B1 lithium fluoride; DFT (PBEsol); volume of the unit cell 66.52 Å³; number of formula units Z 4
cubic Ba1 Mo2 O4 (space group Fd-3m, #227); r²SCAN+U; cell volume V (56 atoms) 855.7 Å³